| crystal | symmetry | system | functional | remark | result |
|---|---|---|---|---|---|
| MgSn<sub>2</sub>O<sub>3</sub>(1 0 1) slab | Pnma | outermost layer Sn (out of SnO), subsurface O (out of Sn<sub>2</sub>O), Sn, O, Mg, O, 2 Sn (out of Sn<sub>2</sub>O), O (out of SnO) and O | r2SCAN meta-GGA | - | outward shift δz of outer Sn atoms with respect to mid-slab 0.07 Å |
| RhSbAs | P2<sub>1</sub>/c | tellurium-on-arsenic substitution (Te<sub>As</sub>), defect formation energy minimized over growth conditions | r2SCAN with HSE06 band edges | further charges may be stable | formation energy in the +1 charge state with the Fermi level at the valence band maximum 0.12 eV; formation energy in the 0 charge state with the Fermi level at the valence band maximum 0.70 eV |
| GdBi3Cr4O12 | Pm | - | r2SCAN+U | - | nearest-neighbour bond length d(Cr–O) 1.98 Å; nearest-neighbour bond length d(Bi–O) 2.28 Å; nearest-neighbour bond length d(Gd–O) 2.30 Å |
| La2AgZn7 | P-4m2 | - | r2SCAN meta-GGA | - | ε<sub>2</sub> at 0.5 eV excluding the intraband (Drude) term 97; ε<sub>2</sub> at 0.75 eV excluding the intraband (Drude) term 52; ε<sub>2</sub> at 1 eV excluding the intraband (Drude) term 37; ε<sub>2</sub> at 1.25 eV excluding the intraband (Drude) term 27; ε<sub>2</sub> at 1.5 eV excluding the intraband (Drude) term 21; ε<sub>2</sub> at 2 eV excluding the intraband (Drude) term 14 |